DFT results

revTPSS, Reuss's bound, as under hydrostatic pressure gives alpha-BeH₂ a compression modulus of 21 GPa.
PBEsol predicts that YPd3Ga4 [P4/mmm] has a compression modulus of 113 GPa.
PET-OMat, Reuss's bound at 300 K, on a structure that the potential relaxed and DFT didn't gives KF [Fm-3m] a compression modulus of 25 GPa. Experimentally, it has a bulk modulus of 31.8 GPa (cubic, single crystal, 295 K, derived from single-crystal elastic constants).
r2SCAN predicts that Ni₂Ge₃ [Pnma] has a compression modulus of 123 GPa.